Simulation summary

The (310) surface of cubic CsGeBr3 [Pm-3m] (ending in half a plane of CsGeBr over 2 Br, from the bulk band edges) was studied in r2SCAN+rVV10, where its surface ionization potential (IP) equals 4.07 eV.

the monoclinic V2NdK3O8 (100) surface [P21/m] (a half layer of K termination above O, from the bulk band edges) was studied in r²SCAN (remark: 4f levels left out), where its surface ionization potential (IP) equals 5.10 eV.

the tetragonal MnMgTe2 (110) surface [I-42d] was studied in r²SCAN, where its surface ionization potential (IP) equals 5.83 eV.

A nanosheet of orthorhombic SnZrS3Se [Pmn21] (3L) was studied in HISS+SOC (remark: doubtful), where its surface ionization potential (IP) equals 7.04 eV.

the hexagonal lanthanum bromide (21-30) surface (2 Br termination above Br and La, from the bulk band edges) was studied in HSE, where its surface ionization potential (IP) equals 7.89 eV.

Within r²SCAN, the (10-1) surface of Y2GeO5 [C2/c] is found to have a surface ionization potential (IP) of 7.18 eV.

the monoclinic CaGeP2O8 (101) surface [C2/m] (2 O termination above 2 O and P, from the bulk band edges) was studied in r²SCAN, where its surface ionization potential (IP) equals 7.93 eV.

Within r2SCAN+U, the columbite-type nickel metavanadate (100) surface (O termination above V, from the bulk band edges) is found to have a surface ionization potential (IP) of 7.79 eV.

the monoclinic K3BP2 (110) surface [C2/c] (KP termination above K, from the bulk band edges) was studied in HSE, where its surface ionization potential (IP) equals 3.34 eV.

Within HSE, the monoclinic SnBa2F8 (110) surface [C2/m] (F termination above Ba, from the bulk band edges) is found to have a surface ionization potential (IP) of 8.44 eV.

Within HSE, the monoclinic calcium magnesium tungstate (010) surface [P21/c] (d_slab = 5.6 Å) is found to have a surface ionization potential (IP) of 5.96 eV.

the cotunnite-type calcium hydride (101) surface (CaH termination above H, from the bulk band edges) was studied in r²SCAN, where its surface ionization potential (IP) equals 4.49 eV.

The (101) surface of BaLa2ZnS5 [I4/mcm] (ending in half a plane of S over S and La, from the bulk band edges) was studied in HSE, where its surface ionization potential (IP) equals 6.20 eV.

Within r2SCAN+rVV10, the MgY2Se4 spinel (111) surface (a half layer of Y termination above Mg, from the bulk band edges) is found to have a surface ionization potential (IP) of 5.20 eV.

The (110) surface of LiBaH3 [Pm-3m] was studied in r²SCAN, where its surface ionization potential (IP) equals 5.12 eV.

Within HSE, the tetragonal PtTl2Cl4Br2 (101) surface [I4/mmm] (d_slab = 5.7 Å) is found to have a surface ionization potential (IP) of 7.39 eV.